Computed values

r2SCAN run on In4NAs3 (Pmm2) finished: unit cell volume (Z = 1) = 197.1 Å³, volume per atom = 24.64 Å³
PBEsol run on ZrSi2 (Cmcm) finished: unit cell volume (12 atoms) = 195.7 Å³, volume per atom = 16.31 Å³